DFT results

Compound	Space group	Functional	Remark	Result
potassium lead tribromide	R3c, #161	r2SCAN+rVV10	-	volume of the conventional unit cell (hexagonal axes, Z = 6) 1118 Å³; volume per atom 37.26 Å³
lithium zinc phosphate	Cc, #9	revPBE	-	volume of the conventional unit cell 2905 Å³; number of formula units Z 32; volume per atom 12.97 Å³
PtAg2	P-3m1	MACE-MPA-0 (machine-learned potential)	-	volume of the conventional unit cell (Z = 1) 50.55 Å³
CuHf3V8O24	P-1, #2	HSE06 hybrid DFT	-	volume of the conventional unit cell 483.8 Å³; number of formula units Z 1
CrAs2	P63/mmc	mBEEF	-	volume of the conventional unit cell (6 atoms) 100.1 Å³; volume per atom 16.68 Å³
Ca2Au4AgSn3	P-4m2, #115	HSE06 hybrid DFT	-	volume of the conventional unit cell (Z = 1) 237.1 Å³
Zr5MoC2N4	P-6m2	r2SCAN+SOC	-	volume of the conventional unit cell (12 atoms) 144.2 Å³; volume per atom 12.02 Å³
RuCo4Ni	Amm2, #38	r2SCAN meta-GGA	doubtful	volume of the conventional unit cell (12 atoms) 135.2 Å³